Simulation summary

Ba4B8TeO19 in Cc by DFT-r2SCAN -> hole eff. mass (17° from [101]) 9.6 m0, hole eff. mass (14° from [10−1]) 21 m0, hole effective mass along the b axis 37 m0
PdTeBr2 in P-1 by DFT-HSE06 -> calculated Eg (direct) 1.57 eV, calculated Eg (with SOC) 1.22 eV, calculated minimum direct band gap with spin-orbit coupling 1.54 eV
ScHfZr4Ge4 in P4/m by DFT-r2SCAN -> germanium electric field gradient (Vzz) 7.22 ×10²¹ V/m², asymmetry parameter of the electric field gradient at Ge 0.02, Ge quadrupolar coupling constant CQ (absolute value) 34.2 MHz, highest Ge NQR frequency 5.70 MHz
LaPd8Al4 in I4/mmm by DFT-r2SCAN -> width of the hyperbolic region 0.00 eV, interband ε2 averaged over 800–2500 nm 40
BeHgZn2Se4 in R3m, +3% uniaxial strain along [0001], other dimensions held by DFT-r2SCAN -> reciprocal of the direction-averaged inverse hole effective mass 0.286 m0, E_strain 7.990 meV atom⁻¹, σ (uniaxial, tension positive) 3.707 GPa
a-Ge0.36Si0.17As0.16Te0.31 by r2SCAN+rVV10 (remark: a learned potential made the glass; its conductivities tend to be high) -> minimum thermal conductivity at room temperature (Cahill-Pohl model) 0.40 W m-1 K-1, Cahill-Pohl minimum thermal conductivity at high temperature 0.41 W m-1 K-1, longitudinal sound speed cL 3.16 km/s, shear wave velocity 1.80 km/s
honeycomb lithium iridate by HSE06, corrected for spin-orbit coupling -> E_form -1.44 eV per atom
PdCrF6 in P-1 by r2SCAN+U -> electron DOS mass mde 27 m0, electron effective density of states (Nc) at room temperature 3.4e+21 cm^-3, gap to the next-higher conduction band in the same spin channel 0.33 eV, effective mass of holes 4.2 m0, valence band DOS mass 6.3 m0, valence-band effective DOS at room temperature 4e+20 cm^-3